DFT results

r2SCAN meta-GGA predicts that Ca₆SbSi₂ in Immm has a nearest neighbours (Si–Si) of 2.37 Å, a nearest neighbours (Ca–Si) of 3.00 Å and a nearest neighbours (Ca–Sb) of 3.26 Å. r2SCAN+rVV10 gives F₁₀SbTa in P1̄ a nearest neighbours (Ta–F) of 1.81 Å and a nearest neighbours (Sb–F) of 1.85 Å.